{"formula": "CuSc2(P2O7)2", "sg": "P21/c", "xc": "r²SCAN", "volume of the unit cell (42 atoms) [Å³]": 581.3, "volume per atom [Å³]": 13.84}
{"formula": "Ag2Bi", "sg": "Fd-3m, No. 227", "xc": "r²SCAN", "volume of the conventional unit cell [Å³]": 520.1, "number of atoms in the cell": 24}
{"formula": "Cr4Zn2CP", "sg": "P-3m1, No. 164", "xc": "HSE", "remark": "doubtful: it relaxed to a cell whose proportions differ from the given one's by over 8%", "unit-cell volume (8 atoms) [Å³]": 109.4}
{"formula": "Sr3Cu2Zn2Sb4", "sg": "P-3m1, No. 164", "xc": "r²SCAN", "unit-cell volume (11 atoms) [Å³]": 292.4}
{"formula": "BaAl2O4", "sg": "Ama2, No. 40", "xc": "r2SCAN+D4", "volume of the conventional unit cell (Z = 4) [Å³]": 412.1}
{"formula": "Ti5Ge", "sg": "Cmmm, No. 65", "xc": "HSE", "conventional cell volume [Å³]": 196.6, "number of formula units Z": 2, "volume per atom [Å³]": 16.39}
{"formula": "Ga2Al3PSb4", "sg": "R3m, No. 160", "xc": "PBEsol+D3(BJ)", "cell volume V (hexagonal axes) [Å³]": 786.4, "number of formula units Z": 3}
{"formula": "WGe2SiO8", "sg": "Immm, No. 71", "xc": "GGA-PBE", "unit cell volume (Z = 2) [Å³]": 238.5, "volume per atom [Å³]": 9.937}
{"formula": "LiCd2AlTe4", "sg": "I-42m, No. 121", "xc": "HSE06+D3", "volume of the unit cell [Å³]": 490.2, "number of atoms in the cell": 16}
{"formula": "orthorhombic Sb2Se3", "sg": "Pnma", "xc": "rev-vdW-DF2", "unit cell volume [Å³]": 547.6, "number of atoms in the cell": 20}
{"formula": "ErOF", "sg": "R-3m", "xc": "PET-OMat-S+D3(BJ) (machine-learned potential)", "volume of the unit cell (hexagonal axes, Z = 6) [Å³]": 229.3}
{"formula": "LaErCu2Si2", "sg": "P-3m1, No. 164", "xc": "SevenNet-0 (machine-learned potential)", "cell volume V (Z = 1) [Å³]": 118.1, "volume per atom [Å³]": 19.68}
{"formula": "RbSbSeTe", "sg": "R3m, No. 160", "xc": "r²SCAN", "unit cell volume (hexagonal axes) [Å³]": 410.9, "number of formula units Z": 3, "volume per atom [Å³]": 34.24}
{"formula": "K2TaNbO6", "sg": "Fm-3m", "xc": "MACE-MPA-0 (machine-learned potential)", "conventional cell volume [Å³]": 528.8, "number of atoms in the cell": 40}
{"formula": "Ca3Tl2Cd", "sg": "P-3m1", "xc": "PET-OMAD-S (machine-learned potential)", "unit-cell volume [Å³]": 164.6, "number of atoms in the cell": 6}
{"formula": "LuAgSn", "sg": "P-62m, No. 189", "xc": "r²SCAN", "cell volume (Z = 3) [Å³]": 202.7}
{"formula": "Sc3Si", "sg": "Pm-3m", "xc": "mBEEF", "cell volume (Z = 1) [Å³]": 80.51}
{"formula": "V2MnFe", "sg": "P4/mmm, No. 123", "xc": "vdW-DF-cx", "conventional cell volume [Å³]": 46.11, "number of atoms in the cell": 4}
{"formula": "Sn4Ge3Si3", "sg": "Imm2, No. 44", "xc": "r²SCAN", "volume of the unit cell (20 atoms) [Å³]": 530.1}
{"formula": "Tl2PbPu3O12", "sg": "C2, No. 5", "xc": "r²SCAN", "volume of the conventional unit cell (36 atoms) [Å³]": 608.4}
{"formula": "MoReN", "sg": "P3m1, No. 156", "xc": "r²SCAN", "unit cell volume [Å³]": 69.78, "number of formula units Z": 2}
{"formula": "Zn6SnO8", "sg": "Fm-3m", "xc": "PBE+U", "volume of the conventional unit cell (60 atoms) [Å³]": 667.4}
{"formula": "Ga5AlN6", "sg": "P3m1, No. 156", "xc": "PET-MAD-S 1.6 (machine-learned potential)", "volume of the unit cell [Å³]": 134.6, "number of atoms in the cell": 12}
{"formula": "W5Mo", "sg": "P4/mmm, No. 123", "xc": "r2SCAN+SOC", "volume of the conventional unit cell (6 atoms) [Å³]": 95.24}
{"formula": "Mg11Bi8", "sg": "P3m1, No. 156", "xc": "GGA-PBE", "unit-cell volume (Z = 1) [Å³]": 554.8}
{"formula": "TmTa3O6", "sg": "P-62m", "xc": "GGA-PBE", "cell volume [Å³]": 127.3, "number of formula units Z": 1, "volume per atom [Å³]": 12.73}
{"formula": "CaUF5", "sg": "P4/mmm, No. 123", "xc": "r²SCAN", "cell volume [Å³]": 88.13, "number of formula units Z": 1}
{"formula": "SnGe3Se4", "sg": "Pmmm, No. 47", "xc": "PET-OMAD-S (machine-learned potential)", "cell volume V [Å³]": 181.5, "number of atoms in the cell": 8, "volume per atom [Å³]": 22.69}
{"formula": "HfTiN2", "sg": "P63/mmc, No. 194", "xc": "r²SCAN", "conventional cell volume [Å³]": 84.24, "number of atoms in the cell": 8}
{"formula": "ZrRu5Si4", "sg": "P4/mmm, No. 123", "xc": "GGA-PBEsol", "unit cell volume [Å³]": 132.2, "number of atoms in the cell": 10}
{"formula": "CsRb2Br3F6", "sg": "C2/m, No. 12", "xc": "HSE", "volume of the conventional unit cell [Å³]": 704.1, "number of formula units Z": 2}
{"formula": "CdTe", "sg": "P6422, No. 181", "xc": "MACE-MPA-0 (machine-learned potential)", "unit cell volume [Å³]": 193.0, "number of atoms in the cell": 6}